DFT results

According to r2SCAN meta-GGA, Y$_{3}$Mg$_{3}$Ag$_{2}$Zn [P$\bar{6}$2m] has an abs. cross section per particle volume (small sphere in water, 400–700 nm) of 23 μm²/μm³ and an abs. cross section per particle volume (small sphere in water, 700–1350 nm) of 5.1 μm²/μm³.